DFT results

Q: What does r²SCAN give for NiCoYP2 in I-4m2?
A: The energy above hull is 27 meV/atom, the cohesive energy is 5.09 eV/atom, the states at Fermi level is 0.36 per eV per atom, the unenhanced Sommerfeld coefficient is 4.30 mJ/(mol K²) and the density is 6.43 g/cm³.

Q: What does r²SCAN give for Al2BiLaO6 in Imm2?
A: The vibrational entropy (50 K) is 15 J/(mol K), the vibrational entropy (100 K) is 50 J/(mol K), the vibrational entropy (200 K) is 125 J/(mol K), the vibrational entropy (298 K) is 192 J/(mol K), the vibrational entropy (600 K) is 341 J/(mol K) and the vibrational entropy (1000 K) is 462 J/(mol K).

Q: What does r²SCAN give for Hf2ZrNi2AuZn3 in Amm2?
A: The energy above hull is 10 meV/atom, the cohesive energy is 4.41 eV/atom, the states at Fermi level is 0.56 per eV per atom, the unenhanced Sommerfeld coefficient is 11.79 mJ/(mol K²), the density is 11 g/cm³ and the formation energy with spin-orbit coupling is -0.473 eV/atom.

Q: What does r²SCAN give for ScCo2Zn4 in I4/mmm?
A: The energy above hull is 20 meV/atom, the cohesive energy is 2.97 eV/atom, the states at Fermi level is 0.43 per eV per atom, the unenhanced Sommerfeld coefficient is 7.00 mJ/(mol K²) and the density is 7.29 g/cm³.

Task: estimate the r²SCAN result for Ga3Pd2Rh3 in Immm.
Answer: energy above hull 44 meV/atom, cohesive energy 4.69 eV/atom, states at Fermi level 0.64 per eV per atom, unenhanced Sommerfeld coefficient 12.08 mJ/(mol K²) and density 10.85 g/cm³

Q: What does r²SCAN give for strontium metaborate (SrB2O4) in Pbcn?
A: The vibrational entropy (50 K) is 9.1 J/(mol K), the vibrational entropy (100 K) is 32.9 J/(mol K), the vibrational entropy (200 K) is 79.1 J/(mol K), the vibrational entropy (298 K) is 116.2 J/(mol K), the vibrational entropy (600 K) is 203.7 J/(mol K) and the vibrational entropy (1000 K) is 281.4 J/(mol K).

Task: estimate the r²SCAN result for GaZn2IrSc4 in R-3m.
Answer: energy above hull 0.0 meV/atom, cohesive energy 4.32 eV/atom, states at Fermi level 0.50 per eV per atom, unenhanced Sommerfeld coefficient 9.36 mJ/(mol K²), density 6.64 g/cm³ and formation energy with spin-orbit coupling -0.691 eV/atom

Task: estimate the r2SCAN+U+rVV10 result for PdMn2O6 in C2/m.
Answer: isochoric heat capacity (50 K) 13.5 J/(mol K), isochoric heat capacity (100 K) 40.5 J/(mol K), isochoric heat capacity (200 K) 108.0 J/(mol K), isochoric heat capacity (298 K) 154.8 J/(mol K), isochoric heat capacity (600 K) 202.5 J/(mol K) and isochoric heat capacity (1000 K) 216.0 J/(mol K)

Q: What does r2SCAN+U give for Al2MnTeO8 in Cmmm?
A: The isochoric heat capacity (50 K) is 10 J/(mol K), the isochoric heat capacity (100 K) is 49 J/(mol K), the isochoric heat capacity (200 K) is 139 J/(mol K), the isochoric heat capacity (298 K) is 199 J/(mol K), the isochoric heat capacity (600 K) is 266 J/(mol K) and the isochoric heat capacity (1000 K) is 287 J/(mol K).

Q: What does r²SCAN give for Au2Sr2Ba in P4/mbm?
A: The energy above hull is 48 meV/atom, the cohesive energy is 3.13 eV/atom, the states at Fermi level is 0.61 per eV per atom, the unenhanced Sommerfeld coefficient is 7.15 mJ/(mol K²), the density is 6.98 g/cm³ and the formation energy with spin-orbit coupling is -0.636 eV/atom.

Task: estimate the r²SCAN result for Ir6Ba4O19 in I23.
Answer: isochoric heat capacity (50 K) 113 J/(mol K), isochoric heat capacity (100 K) 246 J/(mol K), isochoric heat capacity (200 K) 447 J/(mol K), isochoric heat capacity (298 K) 557 J/(mol K), isochoric heat capacity (600 K) 673 J/(mol K) and isochoric heat capacity (1000 K) 705 J/(mol K)

Q: What does PBEsol+DMFT give for V2ZrScAs2 in I4mm?
A: The electronic heat capacity coefficient γ is 6.984 mJ/(mol K²).

Task: estimate the r2SCAN, harmonic result for Sc2Y3Ge3 in P6_3/mcm.
Answer: ratio of the lowest phonon gap's upper edge to its lower (1 if there is no gap) by r2SCAN 1, zero-point energy by r2SCAN 28.1 meV per atom and vibrational entropy at 298 K by r2SCAN 277.6 J/(mol K)

Q: What does r2SCAN+rVV10 give for SnHgK2Sb2 in P3m1?
A: The energy above hull is 51 meV/atom, the cohesive energy is 2.33 eV/atom, the states at Fermi level is 0.012 per eV per atom, the unenhanced Sommerfeld coefficient is 0.18 mJ/(mol K²), the density is 5.02 g/cm³ and the formation energy with spin-orbit coupling is -0.406 eV/atom.

Q: What does r²SCAN give for AgCu2Y2 in Cmmm?
A: The energy above hull is 7 meV/atom, the cohesive energy is 4.05 eV/atom, the states at Fermi level is 0.67 per eV per atom, the unenhanced Sommerfeld coefficient is 7.85 mJ/(mol K²) and the density is 6.73 g/cm³.

Q: What does r2SCAN+rVV10 give for BaSrMgTe3 in Pnma?
A: The vibrational entropy (50 K) is 51.0 J/(mol K), the vibrational entropy (100 K) is 120.6 J/(mol K), the vibrational entropy (200 K) is 211.8 J/(mol K), the vibrational entropy (298 K) is 268.8 J/(mol K), the vibrational entropy (600 K) is 371.4 J/(mol K) and the vibrational entropy (1000 K) is 447.6 J/(mol K).

Task: estimate the r²SCAN result for Ga2Cu2CaBa in P-3m1.
Answer: energy above hull 79 meV/atom, cohesive energy 3.22 eV/atom, states at Fermi level 0.66 per eV per atom, unenhanced Sommerfeld coefficient 9.42 mJ/(mol K²) and density 5.30 g/cm³

Task: estimate the a learned potential, harmonic, on a structure that the potential relaxed and DFT didn't result for Au3Ba4Ge20 in Pm-3n (element: Ba).
Answer: ratio of the lowest phonon gap's upper edge to its lower (1 if there is no gap) by a learned potential 1.07, zero-point energy by a learned potential 27.1 meV per atom, vibrational entropy at 298 K by a learned potential 1045 J/(mol K), mean frequency of Ba's vibrations by a learned potential 61 cm⁻¹ and root-mean-square displacement of Ba along one axis at 298 K by a learned potential 0.144 Å

Q: What does PBEsol+DMFT give for an ultrathin sheet of nickel diselenide (NiSe2) in P-3m1 (3L)?
A: The electronic heat capacity coefficient γ is 4.608 mJ/(mol K²).

Task: estimate the r²SCAN result for AlCrHf in Amm2.
Answer: energy above hull 65 meV/atom, cohesive energy 4.73 eV/atom, states at Fermi level 0.66 per eV per atom, unenhanced Sommerfeld coefficient 4.68 mJ/(mol K²), density 8.41 g/cm³ and formation energy with spin-orbit coupling -0.253 eV/atom

Q: What does PBEsol+DMFT give for Pd2ScY in Immm?
A: The electronic heat capacity coefficient γ is 5.652 mJ/(mol K²).

Q: What does r²SCAN give for AuScSb2 in P4/nmm?
A: The energy above hull is 107 meV/atom, the cohesive energy is 3.64 eV/atom, the states at Fermi level is 0.29 per eV per atom, the unenhanced Sommerfeld coefficient is 2.72 mJ/(mol K²), the density is 8.96 g/cm³ and the formation energy with spin-orbit coupling is -0.500 eV/atom.

Task: estimate the PBEsol+DMFT at 600 K with a fixed double counting result for FeMn3Ta2 in Amm2.
Answer: magnetic ions' share of the states at the poorer edge of the gap by DMFT, taken as 0 if there is no gap or a wide band sets it 0.00 % and electronic heat capacity coefficient by DMFT 51.0 mJ/(mol K²)

Task: estimate the r²SCAN result for Co4AuSe8 in F-43m.
Answer: energy above hull 47 meV/atom, cohesive energy 3.54 eV/atom, states at Fermi level 0.64 per eV per atom, unenhanced Sommerfeld coefficient 19.6 mJ/(mol K²), density 6.95 g/cm³ and formation energy with spin-orbit coupling -0.268 eV/atom

Task: estimate the r²SCAN result for MnTaY2Si2 in P-4m2.
Answer: energy above hull 62 meV/atom, cohesive energy 5.41 eV/atom, states at Fermi level 0.44 per eV per atom, unenhanced Sommerfeld coefficient 6.18 mJ/(mol K²), density 6.55 g/cm³ and formation energy with spin-orbit coupling -0.616 eV/atom

Task: estimate the PBEsol+DMFT result for cubic lanthanum titanium trioxide (LaTiO3) in Pm-3m (P = 4 GPa).
Answer: electronic heat capacity coefficient γ 6.440 mJ/(mol K²)

Q: What does r²SCAN give for Mg16PtZn12 in Cm?
A: The energy above hull is 41 meV/atom, the cohesive energy is 1.90 eV/atom, the states at Fermi level is 0.28 per eV per atom, the unenhanced Sommerfeld coefficient is 19.4 mJ/(mol K²), the density is 4.41 g/cm³ and the formation energy with spin-orbit coupling is -0.144 eV/atom.

Q: What does r²SCAN give for Mn4AuGaC2 in P-6m2?
A: The energy above hull is 72 meV/atom, the cohesive energy is 4.44 eV/atom, the states at Fermi level is 0.14 per eV per atom, the unenhanced Sommerfeld coefficient is 2.72 mJ/(mol K²), the density is 8.98 g/cm³ and the formation energy with spin-orbit coupling is -0.148 eV/atom.

Task: estimate the r²SCAN result for CaMn2P2 in P-3m1.
Answer: isochoric heat capacity (50 K) 21.5 J/(mol K), isochoric heat capacity (100 K) 63.5 J/(mol K), isochoric heat capacity (200 K) 102.0 J/(mol K), isochoric heat capacity (298 K) 113.5 J/(mol K), isochoric heat capacity (600 K) 122.0 J/(mol K) and isochoric heat capacity (1000 K) 123.5 J/(mol K)

Task: estimate the r2SCAN+U result for CsTiF4 in P4/nmm.
Answer: vibrational entropy (50 K) 27.0 J/(mol K), vibrational entropy (100 K) 69.0 J/(mol K), vibrational entropy (200 K) 136.2 J/(mol K), vibrational entropy (298 K) 185.4 J/(mol K), vibrational entropy (600 K) 282.0 J/(mol K) and vibrational entropy (1000 K) 356.4 J/(mol K)

Task: estimate the r²SCAN result for ZnLiKO2 in C2/m.
Answer: vibrational entropy (50 K) 7.5 J/(mol K), vibrational entropy (100 K) 30.0 J/(mol K), vibrational entropy (200 K) 75.0 J/(mol K), vibrational entropy (298 K) 112.0 J/(mol K), vibrational entropy (600 K) 189.5 J/(mol K) and vibrational entropy (1000 K) 251.0 J/(mol K)

Task: estimate the r²SCAN result for NbFeGe2 in P4/nmm.
Answer: energy above hull 0.0 meV/atom, cohesive energy 5.00 eV/atom, states at Fermi level 0.35 per eV per atom, unenhanced Sommerfeld coefficient 3.28 mJ/(mol K²) and density 7.98 g/cm³